Calculated properties

With r2SCAN meta-GGA, we obtain for Cu2ZnIrO6 (R3) a cohesion energy calculated with SO coupling of 4.15 eV per atom.
With r2SCAN meta-GGA, we obtain for a Bi-on-As substitution (Bi_As) in Pd7ZnAs2Te2 (I4/mmm, #139) (on 1 of 4 sublattice sites) a substitutional energy of 0.61 eV.
Experiment gives Ru (P63/mmc) a thermal conductivity of 116.3 W/(m K). With r2SCAN meta-GGA, we obtain for hexagonal close-packed Ru (calculated at 300 K) (remark: metallic, and in good metals electrons carry most of the heat; the lattice part leaves out scattering by electrons, so may be too high) a lattice contribution to the thermal conductivity of 57 W/m·K, a lattice thermal conductivity κl in the absence of isotopic disorder of 110 W/m·K, a κ_lat (grain size 100 nm) of 35 W/m·K, a lattice thermal diffusivity of 20 mm²/s, an isochoric volumetric heat capacity of 2.84 MJ/(m³ K) and a heat-capacity-weighted anharmonic linewidth-to-frequency ratio in percent of 0.17.
Calculations on SrPdAs (P6_3/mmc, #194) with r2SCAN meta-GGA yield a volume per atom of 23.7 A^3/atom.